When Ba2GaTe5Y (#36) is calculated with r2SCAN meta-GGA, the unit cell volume is 1316 Å³ and the number of atoms in the cell is 36.